First-principles data

Q: What does DFT (r2SCAN) give for Cu2AuZn in I-4m2 (remark: metallic, and in good metals electrons carry most of the heat)?
A: The electronic thermal conductivity by Wiedemann Franz at 300 K is 170 W/(m K), the bulk over shear modulus is 3.91, the longitudinal sound speed is 4.09 km/s, the transverse sound speed is 1.79 km/s, the mean sound speed is 2.02 km/s, the Debye temperature is 252 K and the minimum lattice thermal conductivity is 0.75 W/(m K).